Crystal, Space group, Theory, Remark, M_tot [μB per formula unit]
MgO4Ru, "P21/c, monoclinic", DFT-r2SCAN, -, 0.00
Na4MnSiF12, R-3m, DFT-PBEsol, another spin order may be lower, 3.00
FePtB, Fmmm, DFT-r2SCAN, another spin order may be lower, 2.79
SnTi2, "P21/m, monoclinic", DFT-r2SCAN, -, 0.00